DFT results

According to r2SCAN with spin–orbit coupling, IrMn3Ta2 [R-3m, no. 166] has an orbital moment of Mn for a-axis magnetisation of 0.030 Bohr magnetons.
At the r2SCAN with spin–orbit coupling level, Ir6CrW [P-6m2, no. 187] shows a Cr orbital moment for magnetization along the c axis of 0.092 Bohr magnetons and an orbital moment of Cr for a-axis magnetisation of 0.115 Bohr magnetons.
At the r2SCAN with spin–orbit coupling level, HfZrMnCo [F-43m] shows a Co orbital moment for magnetization along the c axis of 0.050 Bohr magnetons, an orbital moment of Mn for a-axis magnetisation of -0.006 Bohr magnetons and an orbital moment of Co for a-axis magnetisation of 0.047 Bohr magnetons.
According to r2SCAN with spin–orbit coupling, Pd3Ni2Co4 [C2/m, no. 12] has a μ_orb of Ni (spins ∥ b) of 0.055 Bohr magnetons.